Simulation summary

We ran r²SCAN+rVV10 on KCaH₃ [Pnma, No. 62] and found that its average volume per atom is 17.3 A^3/atom.
We ran DFT (r2SCAN) on Ca2CuZn [Amm2] and found that its crystal density is 3.48 g/cm^3, its energy relative to the most stable decomposition products is 4 meV per atom, its atomisation energy per atom is 2.56 eV/atom and its electronic density of states at the Fermi level N(E_F) is 0.62 per eV per atom.
When Pb₄HfTiSn₂O₁₂ [I4mm, No. 107] is calculated with HSEsol (remark: doubtful: it includes the strain energy of another functional's geometry), the E_mix (ref. Pb₂TiSnO₆ and Pb₂HfSnO₆, both P4mm) is -0.082 meV per atom.
When Si (silicon) (P = 6 GPa) is calculated with DFT (PBEsol), the ε_∞ (isotropic average) is 13.22, the directionally averaged lattice thermal conductivity κ_L at 300 K is 120.0 W/(m·K), the κ_l,avg (300 K, no isotope scattering) is 127.5 W/(m·K), the direction-averaged n(0) is 3.636 and the birefringence (n_e − n_o) is 0.000. Experiment gives Si (Fd-3m) at ambient pressure an electronic permittivity of 11.9 (300 K). Experiment gives Si (diamond cubic, Fd-3m) at ambient pressure a thermal conductivity of 150 W/(m K) (300 K). Experiment gives Si (diamond, Fd-3m) at ambient pressure a refractive index of 3.45 (298 K).